DFT results

Q: What does DD-r2SCANH with spin-orbit coupling give for CuKLa2S6 in C2/c?
A: The DD-r²SCANH Eg(min. direct) − Eg(fundamental) is 0.06 eV.

Q: What does r2SCAN give for Nb2Ti in C2/m?
A: The net spin moment is 0.0 Bohr magnetons per atom.

Q: What does r2SCAN give for CLa2O5 in Imm2?
A: The ρ_calc is 5.21 g cm⁻³, the decomposition energy (negative if stable) is 176 meV atom⁻¹ and the energy of cohesion is 6.58 eV atom⁻¹.

Q: What does PET-OMat-S (machine-learned potential) give for BiFeV in F-43m?
A: The longitudinal sound velocity vl (polycrystalline) is 4.216 km s⁻¹, the transverse wave speed cT in a polycrystalline solid is 1.595 km s⁻¹ and the Debye temperature derived from elastic moduli is 207.8 K.

Task: estimate the r2SCAN result for IIn in Cmcm.
Answer: ε∞ 9.10
Experiment gives it an electronic permittivity of 7.7.

Task: estimate the PBEsol result for CdK4P2 in R-3m (-1.6% [11-20] uniaxial strain).
Answer: lowest ω_opt(Γ) (< 0 if imaginary) 52.69 1/cm

Task: estimate the r2SCAN+rVV10 result for ClGdO5Te2 in Cmcm.
Answer: computed smallest direct band-gap energy Eg,dir 1.82 eV

Task: estimate the r2SCAN result for B2 ScAg in Pm-3m (+3% uniaxial strain along [001], other dimensions held).
Answer: in-plane ρ0 × λ (⊥ c) 10.57 10⁻¹⁶ Ω m², ρλ figure of merit for c-axis transport 9.675 10⁻¹⁶ Ω m², energy difference ΔE with respect to the unstrained lattice 6.110 meV atom⁻¹ and longitudinal stress in uniaxial tension (+) or compression (−) 3.212 GPa